Simulation summary

crystal & case & functional & remark & σ of ε(+1/-1) − E$_{VBM}$ over sites [eV] \\
\hline
amorphous N$_{18.18}$O$_{45.45}$Si$_{36.36}$ & H$_{i}$ center & HSE06 & this method failed its lab check in oxides; a learned potential made the glass; HSE06 spreads holes too much in silica & 0.71 \\